First-principles data

Calculations on Cu2CdGeTe4 [C2] with r2SCAN yield a unit cell volume (16 atoms) of 457.9 Å³ and a volume per atom of 28.62 Å³. Calculations on AgGaTe2 [I-42d] with PET-MAD-S 1.6+D3(BJ) (machine-learned potential) yield a unit cell volume of 483.1 Å³, a number of formula units Z of 4 and a volume per atom of 30.19 Å³. With r2SCAN+U, we obtain for GaK₂O₄V [Pbca, #61] a unit cell volume (Z = 8) of 995.8 Å³ and a volume per atom of 15.56 Å³. Calculations on Bi₂Cu₂GeHf₂Si [P4̄m2, #115] with PBEsol yield a unit cell volume of 150.3 Å³, a number of formula units Z of 1 and a volume per atom of 18.79 Å³.